Simulation summary

| Formula | Space group | Method | Re ε_r at 633 nm wavelength | ε″(633 nm) |
|---|---|---|---|---|
| WAlB | Cmcm | r2SCAN | 13 | 9.5 |
| CaMn4O8 | No. 166 | r²SCAN+U | 5.3 | 1.1 |
| AuRh2Te4 | No. 12 | r2SCAN | 2.9 | 24 |
| Ba2Ga3Ge | No. 69 | r2SCAN | 2.5 | 17 |
| Ni2Zr3 | No. 127 | r2SCAN | -5.2 | 20 |
| LaNiRu | Imma | r2SCAN | -0.89 | 27 |
| AsTiY | No. 129 | r2SCAN | 3.4 | 12 |
| AuBaMg3 | No. 221 | r2SCAN | -0.44 | 19 |
| ordered YIn0.5Al0.5 | No. 123 | r2SCAN | -4.3 | 28 |
| PuNi3-type Ir3Y | - | r2SCAN | -9.5 | 30 |
| Co7Si6Y4 | No. 229 | r2SCAN | -0.84 | 26 |
| SnSrZn | No. 194 | r2SCAN | 3.2 | 30 |
| Ca5Cu2Sn5 | No. 71 | r2SCAN | 6.8 | 14 |
| Sc8OSe4S3 | R-3m | r2SCAN | -3.4 | 10 |
| BFe4Y | No. 191 | r2SCAN | -3.1 | 23 |
| LaSTe2 | No. 63 | r²SCAN+rVV10 | -4.4 | 4.1 |
| AlCu8Zn2 | No. 71 | r2SCAN | -16 | 4.9 |
| Sr3Mg2Zn4 | C2/m | r2SCAN | -12 | 13 |
| NpMn2 | Fd-3m | r2SCAN | -18 | 33 |
| BaP2Ru2 | No. 139 | r2SCAN | 2.2 | 15 |
| CuLaZn11 | No. 12 | r2SCAN | -11 | 35 |
| Ca4CuPt2 | No. 166 | r2SCAN | -2.9 | 17 |
| AgBi2Sr | No. 129 | r²SCAN+rVV10 | -3.9 | 3.1 |
| AuPd2Pt3 | No. 12 | r2SCAN | -19 | 19 |